We ran r²SCAN on NaLiZnTe2 in P3m1 and found that its ΔEf is -0.92 eV per atom. We ran r²SCAN on Ga2Fe5Si(001) in No. 139 (top layer Ga, then 2 Fe) and found that its m_loc of the uppermost Fe sites is 2.50 Bohr magnetons. When KLi4AlO4 in P21/c is calculated with r²SCAN, the energy offset between the first and second valence bands is 0.00 eV. When LaSb2O4I in No. 123 is calculated with HSE06, the theoretical VBM–CBM gap is 1.32 eV. We ran PBEsol on Ni5Co6Ir in No. 65 ([001] axis strained uniaxially by +3%) and found that its magnetization M is 1.15 Bohr magnetons per atom. When Mg2Ni5ZnB2 in P4/mbm is calculated with r²SCAN, the magnitude of e²qQ/h at the Zn site is 1.00 MHz, the Zn NQR frequency ν_NQR (highest line) is 0.301 MHz, the principal EFG component Vzz at the B site is -0.52 ×10²¹ V/m², the electric field gradient asymmetry η at the boron nucleus is 0.52, the magnitude of e²qQ/h at the B site is 0.515 MHz and the B NQR frequency ν_NQR (highest line) is 0.269 MHz. We ran r²SCAN+rVV10 shifted to the HSE06 gap on Tl2CeSb2S6 in C2/m and found that its theoretical energy difference ΔE (absorption onset minus band gap) is 0.27 eV, its lowest photon energy with direct absorption coefficient α_dir ≥ 10 μm⁻¹ is 2.05 eV, its direct-transition absorption coefficient α(589 nm) is 13 per μm and its limiting efficiency of a 0.5-micrometre-thick solar cell based on the direct absorption spectrum is 23.3 %. We ran r²SCAN+U on MnNbO4 in C2/m and found that its E above hull is 27 meV per atom and its crystallographic density Dx is 4.56 g/cm3. As measured, MnNbO4 (rutile, P42/mnm) has a density of 5.02 g/cm³ (293 K, pycnometry). We ran r²SCAN+rVV10 on CaCsBr3 in No. 140 and found that its E above hull is 0.0 meV per atom, its cohesive energy is 3.74 eV per atom and its crystallographic density Dx is 3.81 g/cm3. Experimentally, CaCsBr3 (Pm-3m) has a density of 3.72 g/cm³ (Eu2+-doped). We ran PET-OMAD-S (machine-learned potential) on AlLu3N in No. 221 and found that its Voigt–Reuss–Hill shear modulus is 66.52 GPa, its Young's modulus E in the Hill approximation is 161.8 GPa, its single-crystal elastic constant C11 is 190.4 GPa, its single-crystal elastic constant C12 is 47.29 GPa, its single-crystal elastic constant C44 is 63.36 GPa and its Poisson's ratio (Hill) is 0.216. When Ti2Te3 in No. 167 is calculated with r²SCAN+rVV10, the average QTAIM charge of Ti is 1.39 e and the average QTAIM charge of Te is -0.92 e. We ran r²SCAN on MgPd12Bi3 in P4/mmm and found that its L* value is 85, its color coordinate a* is -1, its CIE b* is 1 and its C* (CIELAB color) is 1. We ran r²SCAN on W3CrB3 in Cmcm and found that its σ_abs/V for a small spherical nanoparticle in water at λ = 400–700 nm is 14 μm²/μm³ and its σ_abs/V for a small spherical nanoparticle in water at λ = 700–1350 nm is 3.6 μm²/μm³. When Co2NiAl in P4/mmm (at 3 GPa) is calculated with BEEF-vdW, the cell volume per atom is 11.3 Å³ per atom. We ran r²SCAN on Pt5NiV4 in No. 123 and found that its electronic density of states N(EF) with SO coupling is 0.76 per eV per atom and its cohesive energy including spin-orbit coupling is 5.42 eV per atom. We ran r²SCAN on Mg2HgTe3 in Cmc21 and found that its magnetization M is 0.00 Bohr magnetons per atom. We ran r²SCAN on TiN in P63/mmc (no spin) and found that its ΔEf is -1.88 eV per atom. Experimentally, TiN (cubic, Fm-3m) has a formation enthalpy of -338 kJ/mol (298 K). When Sc4OsCl4 in C2/c is calculated with r²SCAN + SOC (remark: The undoped crystal's own electrons and holes change the coefficient by 10 μV/K or more up to 10¹⁸ per cm³ at 600 K and up to 10²⁰ at 900 K, and the second set's often at heavier doping and lower temperature too. Those values hang on the gap, and on giving electrons and holes the same relaxation time. r2SCAN usually makes a gap too narrow. HSE06 gives these bands a gap of 1.30 eV), the intrinsic charge-carrier density (ni, 600 K) is 8.1e+17 per cm³ and the intrinsic charge-carrier density (ni, 900 K) is 1.5e+19 per cm³. We ran r²SCAN+rVV10 on PaPb2K3S6 in No. 12 and found that its effective hole mass parallel to a is 0.67 m_e and its mh* along b is 0.69 m_e. We ran r²SCAN on RuV2B2 in No. 65 and found that its cell volume per atom is 9.9 Å³ per atom. We ran r²SCAN on AgYbSi(10-10) in No. 189 (top layer AgYbSi, then Ag) and found that its WF is 3.58 eV. We ran PBEsol on Zn2IrY3Mg3(10-10) in No. 189 (18.5 Å thick film) and found that its theoretical VBM–CBM gap is 0.00 eV. When the Si3N4 (10-10) [P31c]/NiSi2 (110) [Fm-3m] interface, which rearranged is calculated with r²SCAN+rVV10 (remark: this method missed its lab check), the film material's bulk static relative permittivity normal to the interface is 7.84 and the bulk-crystal electronic permittivity of the film material in the film's out-of-plane direction is 4.07. We ran r²SCAN on CuPdTiZr in No. 99 and found that its per-atom electron population of the occupied Cu(3d) states is 9.7 and its mean energy of the filled copper 3d states measured from the Fermi level is -3.15 eV.